compound  symmetry  system  theory  remark  result  observed
RbNdSe2  R-3m  -  r²SCAN+rVV10 and r²SCAN  -  wavenumber ν̃ of the most intense IR line 121 1/cm; absolute infrared intensity of the most intense band 677 km/mol; summed IR intensity ΣI_IR 823 km/mol; highest infrared-active longitudinal optical mode frequency 199 1/cm  -
orthorhombic Sc12Cu5Bi  Immm  -  r2SCAN meta-GGA  -  formation enthalpy -0.2 eV per atom  -
Cd2MnI6  P-31m  -  r²SCAN+U+rVV10  -  E above hull 2 meV per atom; density 5.45 g cm⁻³; formation enthalpy with spin-orbit coupling -0.739 eV per atom  -
monoclinic MoO2(OH)2·H2O  Pc  -  HSE06 hybrid DFT  -  computed minimum direct band gap 4.00 eV; computed band gap with SOC 3.92 eV  -
monoclinic Pd8Ge2Bi  C2/m  -  HSE06 hybrid DFT  -  density of states N(E) averaged over approximately EF ± 0.4 eV 0.312 states/eV per atom  -
copper aluminum disulfide (110) with a calcium telluride (100) overlayer  -  -  r²SCAN+rVV10 with HSE06 band edges  -  valence band step from CuAlS2 to CaTe 0.663 eV; conduction band step from CuAlS2 to CaTe -0.448 eV  -
tetragonal La2MnPt4Sn3  P-4m2  -  r2SCAN meta-GGA  -  ρλ along the worst axis 59.4 ×10⁻¹⁶ Ω m²  -
hexagonal InTe  P-62c  -  r2SCAN meta-GGA  -  density 5.12 g cm⁻³; formation energy with respect to competing phases 6 meV per atom; atomization energy per atom 2.80 eV per atom  InTe (I4/mcm): density = 6.29 g/cm³ (298 K)
monoclinic Ti12V24CuC30  C2/m  spin-paired calculation  r2SCAN meta-GGA  -  V/N 10 Å3/atom  -
film of TmMg (100) on Nb3Se4 (10-10)  -  -  r²SCAN+rVV10  -  separation work 2.17 J m-2; minimum interfacial distance 2.68 Å; contact potential across the interface -1.87 eV  -
cubic RhZn7  Fm-3m  -  RPA@r²SCAN  doubtful: it includes the strain energy of another functional's geometry  formation enthalpy -0.2 eV per atom  -
trigonal MgSnVF6  P-31c  -  r²SCAN+U  -  magnetic moment at the V site 2.28 μ_B  -
AgRhGeS4  Imma  -  r2SCAN meta-GGA  -  formation enthalpy -0.5 eV per atom  -
monoclinic CuAlF5  C2/c  temperature: 300  Boltzmann equation in the hybrid HSE06  without scattering by spins  average κL at room temperature (HSE06, BTE) 3.82 W/m-K; lowest principal lattice thermal conductivity κ_lat at room temperature with the HSE06 hybrid functional 2.34 W/m-K; maximum-to-minimum directional phonon thermal conductivity ratio at room temperature from HSE06 2.4  -
cuprite Cu2O  -  vacancy–hydrogen defect pair (Va_Cu–H_i)  HSE06 hybrid DFT  the host may rearrange around H_i(-1)  pairing energy (Fermi level at the conduction band minimum, > 0 is attractive) 0.82 eV  -
orthorhombic Zr3Ru6Sn2Ge  Immm  -  r2SCAN meta-GGA  -  highest Γ-point phonon frequency of the simulation cell 248.3 1/cm; E_mix (ref. ZrRu2Sn and ZrRu2Ge, both Fm-3m) 10.37 meV per atom  -
monoclinic La2FeCrO6  P2_1/c  at a temperature of 600 K  r²SCAN+U  -  phonon frequency below which 50% of the heat is carried for a grain size of 100 nm 66 1/cm; phonon frequency below which 90% of the heat is carried for a grain size of 100 nm 268 1/cm  -
film of cubic gallium nitride (100) on Ba5Sb4 (001)  -  -  r²SCAN+rVV10  -  separation work 1.97 J m-2; minimum interfacial distance 2.46 Å; interface dipole Δ 1.74 eV  -
In2Ga2PSb3  P-4m2  on the lattice of In2Al2PSb3  r2SCAN meta-GGA  -  average nearest-neighbor distance 2.646 Å; mean distance between the gallium site and the 4 closest atoms 2.669 Å  -
orthorhombic La2NiCuCd4  Amm2  -  r2SCAN meta-GGA  -  V/N 22 Å3/atom  -
orthorhombic Y3CuAs2O2  Cmmm  -  r²SCAN+rVV10  -  density 5.92 g cm⁻³; formation energy with respect to competing phases 252 meV per atom; atomization energy per atom 5.77 eV per atom; electronic density of states at the Fermi level N(EF) 0.08 per eV per atom  -
orthorhombic ScCo2Ga  Cmcm  -  HSE12s  -  density of states N(E) averaged over approximately EF ± 0.2 eV 0.323 states/eV per atom; DOS spin polarization near EF 15.20 %; highest spin moment of any atom 1.803 μ_B  -
tetragonal BiO2  I4/m  -  r2SCAN meta-GGA  -  plasma frequency ωp 1.98 eV; √⟨v_F²⟩ 2.63 ×10⁵ m/s; λ × ρ0 34.7 ×10⁻¹⁶ Ω m²; lowest free-carrier plasma energy 1.40 eV; maximum plasma frequency 2.81 eV; ρ0λ along the best axis 17.4 ×10⁻¹⁶ Ω m²  -
monoclinic CaFeF5  P2_1/c  (001) slab, terminated by a half layer of F over F, Fe, F, F, F, 2 Ca, F, F, F, Fe, F, 2 F and F  r²SCAN+U  -  m_loc of the uppermost Fe sites 3.99 μ_B  -